Computed values

strained cells' stresses (r2SCAN) run on Cu3Hg2Ga3Si4Te16 (P-4), temperature: 600, bands: hse06, carriers: electrons, doping: 19 finished: longitudinal elastic constant supplied to AMSET = 57 GPa
r²SCAN run on Ca5CdO6 (C2/m) finished: minimum Ca–O interatomic distance = 2.37 angstrom, minimum Cd–O interatomic distance = 2.41 angstrom
r2SCAN+rVV10 run on PtHI (Ama2) finished: E_above_hull = 13 meV atom⁻¹, cohesive energy = 3.39 eV per atom, mass density = 8.38 g cm⁻³, SOC-corrected formation energy = -0.049 eV per atom
HSE run on a-Al2O3, rhenium dopant on an aluminum site (Re_Al) (remark: this method missed its lab check; a learned potential made the glass) finished: σ[ε_vert(+3→+2) − E_VBM] over sites = 0.41 eV, σ[ε_vert(+2→+1) − E_VBM] over sites = 0.35 eV, σ[ε_vert(+1→+2) − E_VBM] over sites = 0.47 eV, σ[ε_vert(+1→0) − E_VBM] over sites = 0.13 eV, σ[ε_vert(0→+1) − E_VBM] over sites = 0.35 eV, σ[ε_vert(-1→0) − E_VBM] over sites = 0.71 eV
HSE run on SnHgS2 (R-3m) (remark: doubtful: it relaxed to a cell whose proportions differ from the given one's by over 8%) finished: E_f = -0.3 eV per atom
r²SCAN run on BaCr2As2 (I4/mmm), (001) surface, ending in half a plane of Ba over As finished: half the trace of the surface stress tensor (tensile positive) = 0.5 N/m
HSE06 + SOC run on ordered MgSnAs1.5P0.5 (C2) finished: intrinsic electrical conductivity in the most conductive direction divided by the relaxation time at 900 K = 0.00051 ×10¹⁸ per Ω m s, second-largest principal value of intrinsic σ/τ at 900 K = 0.00045 ×10¹⁸ per Ω m s, σ/τ (no doping, third principal direction, T = 900 K) = 0.00042 ×10¹⁸ per Ω m s
GGA-PBEsol run on ordered Hf0.5Ti0.5N (Pmmn), lattice fixed to that of HfZrN2 finished: calculated band gap Eg = 0.0 eV